TiNb3C4 in Cmmm, (201) surface / PET-MAD, on structures that it relaxed and DFT didn't (remark: on (201), O next to Ti, H to C and Ti) / activation energy for dissociative chemisorption of H₂O(g) (ML potential energies and geometries): 0.06 eV / dissociation barrier of adsorbed H₂O (MLIP, on MLIP-relaxed structures): 0.67 eV / transition-state energy ETS for dissociative adsorption of H₂O (ML force field for both relaxation and energies): 0.06 eV
LiIrSn4 in I4/mcm, (001) surface / PET-MAD, on structures that it relaxed and DFT didn't (remark: on (001), O next to Li, H to Sn) / activation energy for dissociative chemisorption of H₂O(g) (ML potential energies and geometries): 0.55 eV / dissociation barrier of adsorbed H₂O (MLIP, on MLIP-relaxed structures): 1.20 eV / transition-state energy ETS for dissociative adsorption of H₂O (ML force field for both relaxation and energies): 0.55 eV